Compound; Space group; System; Method; Remark; Result
Bi6MoO12; R-3; mobile holes (h⁺); r2SCAN + spin-orbit coupling; -; "S (600 K, doping 1e+18 cm⁻³) 660 μV K⁻¹; S (600 K, doping 1e+19 cm⁻³) 463 μV K⁻¹; S (600 K, doping 1e+20 cm⁻³) 272 μV K⁻¹; S (600 K, doping 1e+21 cm⁻³) 110 μV K⁻¹"
L12 HoAl3; -; mobile holes (h⁺); hybrid DFT (HSE06); -; "S (600 K, doping 1e+18 cm⁻³) 0 μV K⁻¹; S (600 K, doping 1e+19 cm⁻³) 0 μV K⁻¹; S (600 K, doping 1e+20 cm⁻³) 0 μV K⁻¹; S (600 K, doping 1e+21 cm⁻³) 0 μV K⁻¹"
BaAg2SnS4; I222; mobile holes (h⁺); HSE06 + spin-orbit coupling; -; "S (600 K, doping 1e+18 cm⁻³) 489 μV K⁻¹; S (600 K, doping 1e+19 cm⁻³) 294 μV K⁻¹; S (600 K, doping 1e+20 cm⁻³) 122 μV K⁻¹"
BaAlGeF; P4/nmm; negative charge carriers (e⁻); r2SCAN + spin-orbit coupling; The undoped crystal's own electrons and holes change the coefficient by 10 μV/K or more up to 10²⁰ per cm³ at 300 K, up to 10²⁰ at 600 K and up to 10²⁰ at 900 K, and the second set's often at heavier doping and lower temperature too. Those values, of which some even have their sign reversed, hang on the overlap, and on giving electrons and holes the same relaxation time. r2SCAN can close a real gap. HSE06 gives these bands no gap; "S (600 K, doping 1e+18 cm⁻³) 33 μV K⁻¹; S (600 K, doping 1e+19 cm⁻³) 32 μV K⁻¹; S (600 K, doping 1e+20 cm⁻³) 25 μV K⁻¹; S (600 K, doping 1e+21 cm⁻³) -36 μV K⁻¹"
Ag2SnF6; P4_2/mnm; negative charge carriers (e⁻); r2SCAN + spin-orbit coupling; -; "S (600 K, doping 1e+18 cm⁻³) -496 μV K⁻¹; S (600 K, doping 1e+19 cm⁻³) -300 μV K⁻¹; S (600 K, doping 1e+20 cm⁻³) -127 μV K⁻¹"
KCuO2; Cmcm; mobile holes (h⁺); r2SCAN + spin-orbit coupling; The undoped crystal's own electrons and holes change the coefficient by 10 μV/K or more up to 10¹⁸ per cm³ at 900 K, and the second set's often at heavier doping and lower temperature too. Those values hang on the gap, and on giving electrons and holes the same relaxation time. r2SCAN usually makes a gap too narrow. HSE06 gives these bands a gap of 2.97 eV; "S (600 K, doping 1e+18 cm⁻³) 817 μV K⁻¹; S (600 K, doping 1e+19 cm⁻³) 618 μV K⁻¹; S (600 K, doping 1e+20 cm⁻³) 420 μV K⁻¹; S (600 K, doping 1e+21 cm⁻³) 225 μV K⁻¹"
NaCl-type SnSe; -; mobile holes (h⁺); HSE06 + spin-orbit coupling; -; "S (600 K, doping 1e+18 cm⁻³) -22 μV K⁻¹; S (600 K, doping 1e+19 cm⁻³) 92 μV K⁻¹; S (600 K, doping 1e+20 cm⁻³) 145 μV K⁻¹; S (600 K, doping 1e+21 cm⁻³) 73 μV K⁻¹"
BaSiO3; C2/c; electrons; r2SCAN + spin-orbit coupling; -; "S (600 K, doping 1e+18 cm⁻³) -488 μV K⁻¹; S (600 K, doping 1e+19 cm⁻³) -293 μV K⁻¹; S (600 K, doping 1e+20 cm⁻³) -121 μV K⁻¹"